Calculated properties

[SCAN] Pd2PtTi (space group P4/mmm): conventional cell volume (4 atoms) = 58.39 Å³
[r²SCAN] Li2RbCsSe2 (space group P4mm): conventional cell volume = 168.3 Å³, number of formula units Z = 1, volume per atom = 28.04 Å³
[WC] ZnMg3O4 (space group Pm-3m): conventional cell volume = 75.89 Å³, number of formula units Z = 1
[r2SCAN+rVV10] C7H7ClCuN (space group P2_1/c): conventional cell volume = 724.2 Å³, number of formula units Z = 4